r2SCAN gives La4N3F in Cmmm an electrons per atom (filled shells, F 2p) of 5.4 and a band centre from the Fermi level (filled shells, F 2p) of -8.40 eV.
r2SCAN+rVV10 predicts that C4H7Al3FN2O12P3 in P-1 has an electrons per atom (filled shells, O 2p) of 5.1, a band centre from the valence band top (filled shells, O 2p) of -3.01 eV, an electrons per atom (filled shells, N 2p) of 3.2, a band centre from the valence band top (filled shells, N 2p) of -5.54 eV, an electrons per atom (filled shells, H 1s) of 0.6 and a band centre from the valence band top (filled shells, H 1s) of -5.73 eV.
r2SCAN gives La2Re3B7 in Pcca an electrons per atom (filled shells, B 2p) of 2.4 and a band centre from the Fermi level (filled shells, B 2p) of -4.56 eV.
r2SCAN predicts that Li3PtIn3O8 in R-3m has an electrons per atom (filled shells, Pt 5d) of 7.6, a band centre from the valence band top (filled shells, Pt 5d) of -3.16 eV, an electrons per atom (filled shells, In 5s) of 0.6, a band centre from the valence band top (filled shells, In 5s) of -5.02 eV, an electrons per atom (filled shells, In 5p) of 0.7 and a band centre from the valence band top (filled shells, In 5p) of -3.68 eV.
r2SCAN gives InNbO4 in Cmmm an electrons per atom (filled shells, O 2p) of 4.9 and a band centre from the valence band top (filled shells, O 2p) of -2.38 eV.
r2SCAN+U gives ZnNiFe4O8 in R3m an electrons per atom (filled shells, Zn 3d) of 9.9, a band centre from the valence band top (filled shells, Zn 3d) of -4.91 eV, an electrons per atom (filled shells, Ni 3d) of 8.1, a band centre from the valence band top (filled shells, Ni 3d) of -3.38 eV, an electrons per atom (filled shells, Fe 3d) of 5.6 and a band centre from the valence band top (filled shells, Fe 3d) of -6.08 eV.
r2SCAN+rVV10 predicts that K2Cu2ZrTe4 in C222 has an electrons per atom (filled shells, K 3p) of 6.0, a band centre from the valence band top (filled shells, K 3p) of -14.58 eV, an electrons per atom (filled shells, Cu 3d) of 9.8, a band centre from the valence band top (filled shells, Cu 3d) of -2.28 eV, an electrons per atom (filled shells, Zr 4d) of 3.1 and a band centre from the valence band top (filled shells, Zr 4d) of -2.39 eV.
r2SCAN+rVV10 gives Tl3Pu2HfSe6 in C2/m an electrons per atom (filled shells, Hf 5d) of 2.6, an electrons per atom (filled shells, Se 4p) of 4.5 and a band centre from the Fermi level (filled shells, Se 4p) of -3.79 eV.